r2SCAN predicts that trigonal Li$_3$AmSb$_2$ [P$\bar{3}$m1] (at 300 K) (remark: metallic, and in good metals electrons carry most of the heat; the lattice part leaves out scattering by electrons, so may be too high) has a phononic part of the thermal conductivity for heat flow along the crystallographic a axis of 4.5 W/(m K), a lattice thermal conductivity along the b axis of 4.5 W/(m K) and a LTC along the c-axis of 4.0 W/(m K).